rev-vdW-DF2 run on Co4STe3 (space group P4mm) finished: unit cell volume (8 atoms) = 154.2 Å³
r²SCAN run on Pr2H4S (space group R-3m) finished: unit cell volume (hexagonal axes) = 294.4 Å³, number of atoms in the cell = 21
HSE run on Li2HgSiS2Se2 (space group Fmm2) finished: unit cell volume (32 atoms) = 713.0 Å³
GGA-PBEsol run on monoclinic Ce2CuAgO2S2 (space group P21/m) finished: unit cell volume (Z = 2) = 260.2 Å³, volume per atom = 16.26 Å³
GGA-PBEsol run on hexagonal ordered Hf0.5Ti0.5N (space group P-6m2) finished: cell volume V = 41.45 Å³, number of atoms in the cell = 4, volume per atom = 10.36 Å³
r2SCAN+rVV10 run on rhombohedral Ag5I4Cl (space group R3m) finished: unit cell volume (hexagonal axes) = 982.8 Å³, number of formula units Z = 3
WC run on cubic In2S (diindium sulfide) (space group Pn-3m) finished: unit cell volume = 259.5 Å³, number of atoms in the cell = 6
r2SCAN+rVV10 run on Pb4InTe5 (space group I4/mmm) finished: cell volume (20 atoms) = 667.4 Å³
r2SCAN+rVV10 run on orthorhombic HfCoSi2 (space group Cmcm) finished: unit-cell volume = 225.9 Å³, number of formula units Z = 4, volume per atom = 14.12 Å³
PET-MAD-S 1.6 (machine-learned potential) run on cubic TiSiO4 (titanium orthosilicate) (space group F-43m) finished: unit cell volume = 489.7 Å³, number of formula units Z = 4, volume per atom = 20.41 Å³
r²SCAN run on orthorhombic CuHfMoS4 (space group Imma) finished: unit cell volume = 533.4 Å³, number of formula units Z = 4
r²SCAN run on rhombohedral NbVO2 (space group R-3m) finished: unit cell volume (hexagonal axes, 36 atoms) = 408.2 Å³
r²SCAN run on InGa3Sb2 (space group P-3m1) finished: conventional cell volume = 144.5 Å³, number of formula units Z = 1
optB86b-vdW run on fcc metallic lithium finished: conventional cell volume = 82.65 Å³, number of atoms in the cell = 4, volume per atom = 20.66 Å³
PET-OMAD-S (machine-learned potential) run on CaGa4 (space group Fmmm) finished: unit-cell volume = 392.4 Å³, number of formula units Z = 4
r2SCAN+rVV10 run on orthorhombic MoO2Cl2 (molybdenum dioxydichloride) (space group Fmm2) finished: volume of the conventional unit cell = 417.2 Å³, number of formula units Z = 4
r2SCAN+D4 run on C5H10PN (space group Pm) finished: volume of the conventional unit cell (Z = 1) = 238.5 Å³
PET-OMat-S (machine-learned potential) run on rhombohedral Mg3ZnO4 (space group R-3m) finished: unit cell volume (hexagonal axes) = 234.8 Å³, number of formula units Z = 3, volume per atom = 9.782 Å³
BLYP run on hexagonal Ti5Sn3 (space group P63/mcm) finished: cell volume V (16 atoms) = 322.3 Å³
r²SCAN run on tetragonal La2MgSn2 (space group P4/mbm) finished: cell volume (Z = 2) = 303.6 Å³
PET-OMat-S (machine-learned potential) run on tetragonal NdRh2B2C (space group I4/mmm) finished: cell volume (12 atoms) = 153.5 Å³
Tersoff (force field) run on hexagonal Si3C (space group P-6m2) finished: unit-cell volume = 118.9 Å³, number of atoms in the cell = 8, volume per atom = 14.87 Å³
GFN1-xTB (tight binding) run on monoclinic SiC (carborundum) (space group Cm) finished: cell volume V (Z = 10) = 231.8 Å³
r²SCAN run on tetragonal TiMoC (space group P4/nmm) finished: unit cell volume (Z = 2) = 74.64 Å³
r²SCAN run on RbSc2Cl7 (space group Cmmm) finished: unit cell volume (Z = 2) = 528.8 Å³, volume per atom = 26.44 Å³
PET-OMat-S+D3(BJ) (machine-learned potential) run on monoclinic BaC2 (barium acetylide) (space group C2/c) finished: cell volume V (Z = 4) = 279.0 Å³
r²SCAN run on Zr2CoGe (space group P21/m) finished: cell volume (8 atoms) = 143.2 Å³, volume per atom = 17.90 Å³
r²SCAN run on SrYbRh4 (space group F-43m) finished: volume of the conventional unit cell (24 atoms) = 434.9 Å³
SevenNet-0 (machine-learned potential) run on monoclinic LaYO3 (lanthanum yttriate) (space group P21/m) finished: volume of the unit cell (Z = 2) = 152.4 Å³
LDA run on cubic LiCaZn12 (space group Fm-3c) finished: unit-cell volume (Z = 8) = 1609 Å³
HSE run on rhombohedral Ba2AuAs (space group R-3m) finished: unit cell volume (hexagonal axes, 12 atoms) = 466.5 Å³
MACE-MPA-0 (machine-learned potential) run on W4GeSi7 (space group Amm2) finished: cell volume V = 328.9 Å³, number of formula units Z = 2